crystal & space group & theory & result \\
\hline
Al1 Cs3 Te3 & P21/c, monoclinic & r2SCAN+rVV10 & net moment 0.00 μB per formula unit \\
In2 Ir1 O6 & P42/mnm, tetragonal & r2SCAN+rVV10 & net moment per formula unit 0.00 μB \\